formula  symmetry  functional  result
Pd6Au2BP  R-3  r²SCAN  energy of formation -0.26 eV per atom
Sc2NiAl  Pmm2  r²SCAN  reflectance (450 nm) 52 %; reflectance (550 nm) 47 %; reflectance (633 nm) 45 %; reflectance (650 nm) 45 %